MoTa$_{2}$VO$_{8}$ [Cm] by GGA-PBE => unit cell volume 317.5 Å³, number of atoms in the cell 24